tetragonal lithium gadolinium tungstate (space group I-4); r2SCAN meta-GGA; volume of the conventional unit cell 299.5 Å³; number of atoms in the cell 24; volume per atom 12.48 Å³
cubic Ac2 Fe1 Li1 O6 (space group Fm-3m); r2SCAN+U; volume of the conventional unit cell (40 atoms) 474.0 Å³
orthorhombic titanium monosilicide (TiSi) (space group Cmmm); DFT (PBEsol); volume of the conventional unit cell 56.51 Å³; number of atoms in the cell 4
tetragonal Ga1 Hf1 Rh2 (space group I4/mmm); HSE06 hybrid DFT; volume of the conventional unit cell 122.0 Å³; number of atoms in the cell 8; volume per atom 15.26 Å³